DFT results

Formula & Symmetry & Method & Total spin moment [μB/formula unit] \\
\hline
Ti$_{6}$AlMgN$_{8}$ & Fm$\bar{3}$m & r²SCAN & 0.00 \\